Calculated properties

| compound | space group | functional | result |
|---|---|---|---|
| orthorhombic Ag2UO4 | Cmmm | SevenNet-l3i5 (machine-learned potential) | unit-cell volume (14 atoms) 245.7 Å³; volume per atom 17.55 Å³ |
| wurtzite ZnSe | - | GGA-PBE | unit-cell volume (Z = 2) 94.47 Å³ |
| FeTa2O6 | P42/mnm | r2SCAN+rVV10 | unit-cell volume (Z = 2) 206.1 Å³ |
| monoclinic Mg2CuF8 | C2/m | r²SCAN | unit-cell volume 238.0 Å³; number of atoms in the cell 22 |
| tetragonal Mg3Rh4As | I4/mmm | r²SCAN | unit-cell volume 228.3 Å³; number of formula units Z 2 |
| orthorhombic Ba5(BO3)3(CN) | C222_1 | r²SCAN | unit-cell volume (76 atoms) 1238 Å³; volume per atom 16.29 Å³ |
| rhombohedral TcBe4C3 | R-3m | r²SCAN | unit-cell volume (hexagonal axes, Z = 3) 182.9 Å³; volume per atom 7.620 Å³ |
| rhombohedral CdZnTe2 | R3m | MACE-MPA-0 (machine-learned potential) | unit-cell volume (hexagonal axes) 797.2 Å³; number of formula units Z 6 |